orthorhombic Zr₂TiCo₆Sn₃ (Immm) by PET-OMat-S (machine-learned potential) → enthalpy of formation -0.38 eV/atom
Nb3V2N6 (P63/mcm), double counting: fixed, bands: r2scan, kelvin: 600 by r2SCAN+DMFT at 600 K with a fixed double counting → DMFT magnetic-ion character of the band-edge states (lesser of the two edge values, 0 if there is no gap or a broad band defines it) 0.00 %
triclinic CsTa₂(P₃O₁₀)(PO₄)₂ (P-1) by r2SCAN + SOC → magnitude of the valence-band spin splitting 0.00 meV, spin-splitting coefficient α_VB 0.00 eV Å, conduction-band spin splitting 0.00 meV, spin-splitting parameter α of the conduction band 0.00 eV Å
orthorhombic Sc₂ZrNi₃ (Cmmm) by r²SCAN → unscreened plasma energy of the conduction electrons 5.27 eV, lowest principal unscreened plasma frequency 4.75 eV, energy of the lowest plasmon mode 13.41 eV, solar absorptivity of the opaque material 43 %, daylight transmission at 10 nm thickness 39 %, energy width ΔE of the hyperbolic window 0.00 eV
zinc-blende CdSe (F-43m), start: HSE06 by G₀W₀@HSE06 → minimum direct G0W0 band gap (HSE06 starting point) 1.97 eV, excess of the smallest direct quasiparticle bandgap over the fundamental one in one-shot GW from HSE06 0.00 eV; vs experiment: band gap 1.7 eV (zincblende, 300 K)
triclinic SrAlSi₅O₂N₇ (P1) by r²SCAN → compression modulus 152 GPa
trigonal BaTa₂O₆ (P-31m), (0001) face by r²SCAN → E_surf 0.72 J m-2
triclinic C₁₂H₁₂F₆N₄Si (P-1) by r2SCAN+rVV10 → G 9.1 GPa, Young modulus 24.7 GPa, Poisson's ratio 0.36, ρ_calc 1.89 g cm⁻³, B 23.2 GPa, universal anisotropy factor A_U 13
orthorhombic K₃NbS₄ (Pnma), (010) face, outermost layer K, subsurface S by r2SCAN+rVV10 → displacement of surface potassium atoms away from the middle of the slab -0.17 Å
hexagonal LiAlO₂ (P6₃/mmc) by HSE06+BSE → E_B of the lowest-lying direct exciton 0.602 eV, energy of the first bright exciton 5.097 eV, BSE refractive index at 589 nm 1.785; vs experiment: LiAlO2 (orthorhombic, Pna21): refractive index 1.615 (at 589 nm, greatest principal value)
trigonal Pd₂AuTe₆ (P-31m) by PET-OMAD-S (machine-learned potential) → lowest zone-center optical phonon frequency (negative if imaginary) 44.42 cm⁻¹
La2Au2Zn3 (C2/m) by r²SCAN → G 21.8 GPa, Young modulus 59.6 GPa, Poisson's ratio 0.37, ρ_calc 9.42 g cm⁻³, B 71.9 GPa, universal anisotropy factor A_U 1.8